First-principles data

formula; space group; functional; shear modulus G [GPa]; Young's modulus E [GPa]
ScCaO2; #227; r2SCAN; 104; 255